Calculated properties

With r2SCAN, we obtain for La2RhPt4Ga3 in P-4m2 an electronic density of states N(E_F) with SO coupling of 0.65 per eV per atom.
Calculations on KHg2RuBr8 in P-1 with r2SCAN+rVV10 yield an energy above hull (E_hull) of 26 meV/atom, a crystal binding energy relative to isolated atoms of 2.46 eV atom⁻¹, a calculated density of 5.53 g/cm^3 and a formation energy with SOC of -0.713 eV atom⁻¹.